DFT results

1. orthorhombic LaY2GaO6 in Cmc21: r2SCANh net moment per formula unit 0.00 μB
2. orthorhombic Cu2SiS3 in Cmc21: r2SCAN+rVV10 total magnetic moment 0.00 μB per formula unit
3. Sr2GaIrO6 in P21/c: DFT (r2SCAN) magnetic moment per formula unit 0.00 μB
4. trigonal Cu2TiTeS2 in P-3m1: DFT (r2SCAN) (remark: the magnetic order is undecided) magnetic moment per formula unit 0.77 μB
5. cubic Rb4CaNp3O12 in Im-3m: r2SCAN+U magnetic moment per formula unit 0.00 μB
6. monoclinic MgMn2Rh2P4 in P21/c: r2SCAN+rVV10 magnetic moment 0.00 μB/formula unit
7. hexagonal RbMgP in P63/mmc: r2SCAN+rVV10 magnetic moment per formula unit 0.00 μB
8. CaSn2Cl6 in Amm2: r2SCAN+rVV10 magnetic moment 0.00 μB/formula unit
9. Co8RhPt in P4/m: GAM (remark: another spin order may be lower) net magnetic moment 16.17 μB/formula unit
10. cubic FeAg3 in Pm-3m: DFT (r2SCAN) (remark: not the ground state; doubtful: the run may have ended in a false, metastable or unconverged electronic or spin state) total spin moment 3.17 μB per formula unit
11. tetragonal Cu2CrGeSe4 in I-42m: MS-B86bl (remark: another spin order may be lower) total magnetic moment 4.0 μB per formula unit
12. cubic NbRuCo4 in F-43m: DFT (LDA) magnetic moment 3.42 μB per formula unit
13. FeAl2B6 in C2/m: DFT-PBE (remark: another spin order may be lower) magnetic moment 2.01 μB per formula unit
14. rhombohedral La4IrP2F2 in R-3m: DFT (r2SCAN) total magnetic moment 0.00 μB/formula unit
15. orthorhombic Na2SiTeSe2 in Cmc21: DFT (r2SCAN) net moment 0.00 μB/formula unit
16. cubic lanthanum gallium garnet (La3Ga5O12) in Ia-3d: DFT-PBEsol total magnetic moment 0.00 μB/formula unit